DFT results

Within r2SCAN+rVV10, triclinic C20H28Cu3N4O16 (P-1) is found to have an average N Bader charge of -1.23 e, an average H Bader charge of 0.28 e, an average Cu Bader charge of 1.22 e, an average C Bader charge of 0.65 e and an average O Bader charge of -1.23 e.

tetragonal Mg3BN3 (P4/mmm) was studied in r2SCAN, where its phonon frequency ω of the mode with the highest Raman intensity equals 1059 1/cm, its strongest Raman peak area as % of total spectral area equals 52, its Raman efficiency dS/dΩ of the most intense line equals 3400 ×10⁻⁹ per cm per sr, its Raman efficiency summed over all modes equals 6500 ×10⁻⁹ per cm per sr and its average high-frequency dielectric constant ε∞ equals 4.65.

Within HSE06, Pt2SnSe6 (C2/m) is found to have a calculated min. direct gap of 1.60 eV, a calculated band-gap energy (incl. SOC) of 0.97 eV and a calculated smallest direct gap including spin–orbit coupling (SOC) of 1.58 eV.

A gallium substitutional on silicon in amorphous O0.6667Si0.3333 was studied in HSE06 (remark: this method failed its lab check; a learned potential made the glass; HSE06 spreads holes too much in silica; often metastable), where its σ of ε(-1/-2) − E_VBM over sites equals 0.55 eV.

tetragonal Sc2Zr2Ag (I4/mmm) was studied in r2SCAN, where its plasma frequency ωp equals 3.58 eV, its RMS Fermi velocity equals 2.76 ×10⁵ m/s, its bulk resistivity × electron mean free path equals 12.0 ×10⁻¹⁶ Ω m², its minimum plasma energy ħω_p equals 3.00 eV, its maximum Drude plasma frequency equals 3.83 eV and its product of resistivity and electron mean free path along the most favourable axis equals 10.6 ×10⁻¹⁶ Ω m².

Within r2SCAN, GdB3O6 (C2/c) (at 600 K) is found to have a κL ∥ a (within one 100 nm grain) of 3.5 W/m·K, a b-axis κph within one 100 nm crystallite of 1.4 W/m·K and an intragrain lattice thermal conductivity along c for a grain size of 100 nm of 1.3 W/m·K.

tetragonal Zr2Ni2Pd (P4/mbm) was studied in r2SCAN, where its formation enthalpy equals -0.56 eV/atom.

Within r2SCAN, a vacancy of La next to a vacancy of O in rhombohedral LaAlO3 (R-3c) is found to have a transition level ε(2+/+) measured from the VBM of -0.15 eV, a transition level ε(+/0) measured from the VBM of -0.04 eV, a transition level ε(0/−) measured from the VBM of 0.09 eV, a transition level ε(−/2−) measured from the VBM of 3.38 eV and a transition level ε(2−/3−) measured from the VBM of 3.78 eV.

trigonal PbCrAsO6 (P312) was studied in r2SCAN+U, where its electric field gradient Vzz at Pb equals -9.71 ×10²¹ V/m², its EFG asymmetry parameter η at the Pb site equals 0.00, its electric field gradient Vzz at Cr equals -9.11 ×10²¹ V/m², its EFG asymmetry parameter η at the Cr site equals 0.00, its abs(CQ) for Cr equals 33.0 MHz and its highest ν_NQR(Cr) equals 16.5 MHz.

Within r2SCAN, tetragonal Y5PtZn4 (P4/mmm) is found to have a L* value of 74, a CIE 1976 a* coordinate of 0.00, a CIELAB b* of 2 and a colour coordinate C* (CIELAB) of 2.

An oxygen substitutional on selenium in orthorhombic Si2Se (Cmcm) (growth conditions giving the lowest defect formation energy) was studied in r2SCAN+rVV10 with HSE06 band edges, where its defect formation energy at the valence band maximum (q = 0) equals 1.51 eV.

Within r2SCAN, Li6Zr2O7 (C2/c) is found to have a square root of the a-axis mean-square displacement of O at 298 K of 0.095 Å, a root mean square displacement (RMSD) of O along the crystallographic b axis at 298 K of 0.092 Å and a u_rms,∥c(O, 298 K) of 0.093 Å.

CaCd2In (Cmcm) was studied in r2SCAN, where its average Ca Bader charge equals 1.38 e, its average Cd Bader charge equals -0.41 e and its average In Bader charge equals -0.55 e.

orthorhombic GaAl2PSb2 (Imm2) was studied in PBEsol, where its cell volume per atom equals 25.8 A^3/atom.

Within r2SCAN, for the best-conducting or the mean polarisation, ZrMn6Sn6 (P6/mmm) (remark: above a zero of ε1 at 0.51 eV that is too damped to count) is found to have a lowest plasmon energy (best-conducting or mean polarization) of 15.32 eV.

monoclinic CsNI (C2/m) was studied in r2SCAN shifted to the HSE06 gap + SOC, where its refractive index in the long-wavelength limit equals 1.59, its optical permittivity ε_opt equals 2.53, its refractive index at a wavelength of 589 nm equals 1.62, its optical birefringence (λ → ∞) equals 0.058, its double refraction for 589 nm light equals 0.060 and its Abbe number (νd) equals 32.

Within r2SCAN+U, monoclinic VF3 (C2/c) is found to have a magnetization M of 0.50 μ_B/atom.

a CoB(110)/MgO(100) Schottky contact was studied in r2SCAN+rVV10 with HSE06 band edges (remark: this method failed a lab check: a barrier's change between two metals on one substrate), where its electron barrier height equals 4.07 eV and its hole barrier height equals 2.62 eV.

Within MACE-MPA-0 (machine-learned potential), A15 Nb3Sn (Pm-3n) (+2% [111] uniaxial strain) is found to have a lowest optical-branch frequency at the BZ center (negative for an imaginary mode) of 76.94 1/cm.

orthorhombic AgPS (Pnma) was studied in HISS, where its calculated band gap equals 1.24 eV.

Within r2SCAN, monoclinic LaC2IO6 (C2/c) (at a temperature of 300 K) is found to have a median group velocity of heat-carrying phonons of 3.0 km s⁻¹.

cubic K2PdH6 (Fm-3m) was studied in r2SCAN, where its CBM effective mass equals 0.61 mₑ.

Mg3Y2Au2 (Cmmm) was studied in LDA, where its formation enthalpy equals -0.51 eV/atom.

Within r2SCAN+rVV10, C17H17NO (P21) is found to have a shear modulus μ of 4.6 GPa, a modulus of elasticity of 12.2 GPa, a Poisson's ratio ν of 0.34, a theoretical density of 1.29 g/cm^3, a B of 12.3 GPa and a universal elastic anisotropy (AU) of 0.71.

rhombohedral Sr6Ir5O15 (R32) was studied in r2SCAN, where its shortest Ir–O bond length equals 2.01 Å and its shortest Sr–O bond length equals 2.47 Å.

Ag6GeO4(SO4) (I41/amd) was studied in r2SCAN + SOC (remark: The undoped crystal's own electrons and holes change the coefficient by 10 μV/K or more up to 10²⁰ per cm³ at 300 K, up to 10²⁰ at 600 K and up to 10²¹ at 900 K, and the second set's often at heavier doping and lower temperature too. Those values, of which some even have their sign reversed, hang on the gap, and on giving electrons and holes the same relaxation time. r2SCAN can close a real gap. HSE06 gives these bands a gap of 0.78 eV), where its thermoelectric power of the undoped crystal at 600 K with density-of-states scattering equals -104 uV/K and its thermoelectric power of the undoped crystal at 900 K with density-of-states scattering equals -104 uV/K.

rhombohedral CdLa2SiO6 (R-3) was studied in GW (G0W0 from PBEsol), where its calculated minimum direct band gap equals 5.983 eV.

orthorhombic ThTaN3 (Pnma) was studied in B3LYP, where its calculated band gap equals 1.93 eV.

Within r2SCAN, tetragonal NbNiIrAl (I-4m2) is found to have a L* value of 79, a CIE 1976 a* coordinate of 1, a CIELAB b* of 4 and a colour coordinate C* (CIELAB) of 5.

tetragonal BaPtAuZn2 (I4mm) was studied in r2SCAN, where its mean Bader atomic volume of barium equals 25.2 Å³, its mean Bader atomic volume of platinum equals 26.8 Å³, its mean Bader atomic volume of gold equals 27.0 Å³ and its mean Bader atomic volume of zinc equals 15.3 Å³.

Within PET-OMat-S (machine-learned potential), tetragonal V7Zn (I4/mmm) (remark: without LO-TO splitting) is found to have a highest optical phonon frequency at Γ of 269 1/cm.

orthorhombic Ca2InSn3 (Cmmm) was studied in r2SCAN, where its C11 equals 74.3 GPa, its C12 equals 32.8 GPa, its C13 equals 31.0 GPa, its C22 equals 60.3 GPa, its C23 equals 29.8 GPa and its C33 equals 77.1 GPa.